Calculations on rhombohedral Zr2TaB6 (R-3m, No. 166) with DFT (PBE) yield a ΔH_f of -0.92 eV atom⁻¹.